- intermetallic YScPd [#62], Au incorporated on the Pd sublattice, 1 out of 8: r2SCAN meta-GGA ΔE_sub -0.2 eV
- Cs2RbSnSb2 [Ibam]: r2SCAN+rVV10 luminous transmittance T_lum for a 10 nm thin film 49 %, width of the photon-energy range with hyperbolic dispersion 0.45 eV, average interband ε₂ between 800 and 2500 nm 3.1
- SrCuTeO5 [C2/c]: r2SCAN meta-GGA effective hole mass along a direction tilted 18° from the normal to the a–b plane 2.8 m_e, hole effective mass at 18° from the a axis 29 m_e, mh* (∥ b) 48 m_e
- AgCu15Ga16S16Te16 [#1]: r2SCANh formation energy from the elements -0.5 eV per atom
- VNi3Ir [Cm], 193Ir Mössbauer spectrum: r2SCAN meta-GGA Ir isomer shift relative to Ir metal 1.43 mm/s
- Ca6Ge2O [#225]: r2SCAN meta-GGA modulus of rigidity 42.2 GPa, Young's modulus 97.0 GPa, Poisson's ratio ν 0.15, D_calc 3.05 g cm⁻³, incompressibility K 46.1 GPa, universal anisotropy factor AU 0.02
- BaLa2ZnO5 [I4/mcm], at 300 K: r2SCAN meta-GGA lattice thermal conductivity along the a axis 2.4 W m-1 K-1, lattice thermal conductivity along [010] 2.4 W m-1 K-1, c-axis lattice thermal conductivity 2.8 W m-1 K-1
- ordered CdTe0.25Se0.75 [#25], Cd monovacancy, Wyck. 1a, frac. coords. 0 0 0: r2SCAN+rVV10 with HSE06 band edges (remark: further charges may be stable) (+2/0) transition level above the valence band 0.13 eV, (+2/0) transition level below the conduction band 1.15 eV, (-1/-2) double acceptor level above the valence band 0.78 eV, (-1/-2) double acceptor level below the conduction band 0.50 eV
- Cu3F5O [#4]: r2SCAN meta-GGA calculated energy gap for the semiconducting spin direction 1.22 eV
- intermetallic Ru2MoNiAl4 [#99]: HSE06 hybrid DFT calculated band-gap energy 0.0 eV
- CuGaSnS4 [I-4]: r2SCAN meta-GGA (remark: signs depend on the cell's orientation) linear electro-optic coefficient r63 3.53 pm/V, linear electro-optic coefficient r41 2.85 pm/V, linear electro-optic coefficient r13 -1.76 pm/V, linear electro-optic coefficient r51 -1.68 pm/V
- lead selenide (Pb6Se5) [#12]: r2SCAN+SOC (remark: The undoped crystal's own electrons and holes change the coefficient by 10 μV/K or more up to 10²⁰ per cm³ at 300 K, up to 10²¹ at 600 K and up to 10²¹ at 900 K, and the second set's often at heavier doping and lower temperature too. Those values, of which some even have their sign reversed, hang on the overlap, and on giving electrons and holes the same relaxation time. r2SCAN can close a real gap. HSE06 gives these bands no gap) intrinsic S at room temperature along the principal axis with the smallest σ -68 uV/K, intrinsic S at T = 600 K along the principal axis with the smallest σ -92 uV/K, intrinsic S at T = 900 K along the principal axis with the smallest σ -93 uV/K
- monoclinic As2Co, (0 1 0) face, As-terminated, with Co beneath, from the bulk band edges: HSE06 hybrid DFT surface electron affinity χ 5.1 eV
- C6H4ClOTl [#82]: r2SCAN+rVV10 single-crystal elastic constant C16 -1.3 GPa
- barium tin telluride (Ba5Sn2Te2) [#64]: r2SCAN+rVV10 shortest Sn–Sn distance 3.00 Å, shortest Ba–Te bond length 3.56 Å
- ordered TiMg0.5Zn0.5Ga [#164], superlattice with 2/2 periodicity: r2SCAN meta-GGA D_calc 5.624 g cm⁻³, mean NN distance 2.630 Å, cell length a 4.333 Å, c-axis lattice parameter 11.80 Å, mean bond length at the Zn site for 3-fold coordination 2.502 Å, mean bond length at the Mg site for 3-fold coordination 2.503 Å
- AsH3La2 [#12]: r2SCAN meta-GGA b-axis electron effective mass 0.26 m_e, conduction-band effective mass at 30° from the normal to the (001) plane 0.40 m_e, effective electron mass at 10° to the [10−1] direction 3.0 m_e
- cubic Fe(100) deposited on orthorhombic InGaN2(100) [wurtzite (11-20)]: r2SCAN+rVV10 (remark: this method failed a lab check: work of separation) work of separation 2.19 J m⁻²
- intermetallic Pt5InGa [#123]: r2SCAN meta-GGA unscreened intraband plasma energy 5.48 eV, minimum unscreened plasma energy over polarizations 4.97 eV, lowest plasmon frequency 21.05 eV, plasmonic FOM (−Re ε/Im ε) at 633 nm 0.14, solar absorptance of an opaque sample 35 %, luminous transmittance T_lum for a 10 nm thin film 19 %
- CdCu2S4Si [#31], In incorporated on the Cd sublattice: DD-RSH-CAM (+1/0) donor level above the valence band 2.16 eV, (+1/0) donor level below the conduction band 0.84 eV, (0/-1) acceptor level above the valence band 2.26 eV, (0/-1) acceptor level below the conduction band 0.74 eV
- RaPb2S3 [Immm]: r2SCAN+rVV10 electric field gradient Vzz at Ra -18.2 ×10²¹ V/m², Ra-site field-gradient asymmetry parameter 0.95, electric field gradient Vzz at Pb 9.55 ×10²¹ V/m², Pb-site field-gradient asymmetry parameter 0.06
- LiBeBO3 [P-1], at 600 K: r2SCAN meta-GGA lattice component of thermal conductivity (κl) 9.2 W m-1 K-1, isotopically pure κph 9.4 W m-1 K-1, phonon thermal conductivity for a grain size of 100 nm 7.1 W m-1 K-1, lattice thermal diffusivity 2.3 mm²/s, CV per unit volume 4.04 MJ/(m³ K), heat-capacity-weighted anharmonic phonon linewidth as a percentage of frequency 3.1
- intermetallic Ta3W4Mo2 [#164]: r2SCAN meta-GGA mean Bader effective charge QB of Ta 0.56 e, mean Bader effective charge QB of W -0.42 e, mean Bader effective charge QB of Mo 0.01 e
- GeSbSe [#52]: r2SCAN+rVV10 shifted to the HSE06 gap calculated absorption onset relative to the band gap 0.06 eV, direct absorption edge (α = 10 μm⁻¹) 2.08 eV, direct-transition absorption coefficient α(589 nm) 13 per μm, maximum theoretical PV efficiency for a 0.5-micrometer-thick absorber (direct absorption only) 26.3 %